DFT results

| crystal | symmetry | system | method | core-level shift (CLS) [eV] | initial-state contribution to the core-level shift [eV] | BE shift due to core-hole screening [eV] |
|---|---|---|---|---|---|---|
| CoTiF6 | R-3 | F 1s core level, reference: LiF, in space group 225 | r²SCAN | 2.63 | 4.04 | -1.41 |
| Ca2 Pm3 Tl4 | P-3m1 | Pm 3d level, reference: fcc promethium, in space group 225 | r²SCAN | 0.91 | 0.87 | 0.04 |